{"formula": "La2Fe6Co6P7", "sg": "P-6", "xc": "r2SCAN meta-GGA", "NN Co–P separation [Å]": 2.14, "NN Fe–P separation [Å]": 2.23, "NN La–P separation [Å]": 2.92}
{"formula": "Ba2PdPt3Bi4", "sg": "P-4m2", "xc": "r²SCAN+rVV10", "principal component of the electric field gradient at the barium site [×10²¹ V/m²]": 1.15, "η of the EFG at Ba": 0.94, "magnitude of the Ba quadrupole coupling constant [MHz]": 6.54, "Ba NQR frequency ν_NQR (highest line) [MHz]": 3.72, "principal component of the electric field gradient at the palladium site [×10²¹ V/m²]": 0.86, "η of the EFG at Pd": 0.00}
{"formula": "amorphous 42.6ZrO2-39.1HfO2-18.3Ta2O5 (mol%)", "xc": "r²SCAN+rVV10", "remark": "a learned potential made the glass", "dens. [g/cc]": 7.478, "Young's modulus E [GPa]": 123.202, "mean number of nearest neighbours around a cation": 6.212, "average nearest-neighbor bond length [Å]": 2.077, "formation energy [eV per atom]": -3.465}
{"formula": "Li2ScUS4", "sg": "P2/m", "xc": "r2SCAN meta-GGA", "calculated band gap Eg [eV]": 0.0}
{"formula": "interface between LaSi and AlGaSb2(001)", "xc": "r²SCAN with HSE06 band edges", "remark": "this method failed a lab check: a barrier's change between two contacts on one III–V crystal; this method failed a lab check: a barrier's change between two nitrides or other such compounds on Si or Ge", "Schottky barrier height for electrons [eV]": 0.09, "Schottky barrier height for holes [eV]": 0.76}
{"formula": "PuC10O2N2H10Cl4", "sg": "P-1, No. 2", "xc": "r²SCAN+rVV10", "⟨q_Bader⟩(N) [e]": -1.35, "⟨q_Bader⟩(H) [e]": 0.23, "⟨q_Bader⟩(Pu) [e]": 2.59, "⟨q_Bader⟩(C) [e]": 0.21, "⟨q_Bader⟩(O) [e]": -0.78, "⟨q_Bader⟩(Cl) [e]": -0.67}
{"formula": "Ga2 Hf1 Rh3", "sg": "P-3m1, No. 164", "xc": "r2SCAN meta-GGA", "ε2^inter(3 eV)": 13, "ε2^inter(5 eV)": 13}
{"formula": "Rh2SnBi", "sg": "P-6m2", "xc": "r2SCAN meta-GGA", "remark": "metallic, and in good metals electrons carry most of the heat", "B/G": 2.64, "longitudinal elastic wave velocity (vl) [km s⁻¹]": 4.33, "transverse acoustic velocity [km s⁻¹]": 2.17, "mean acoustic wave velocity [km s⁻¹]": 2.44, "Debye temperature θD [K]": 267, "glass limit of κ_lat [W/(m·K)]": 0.66}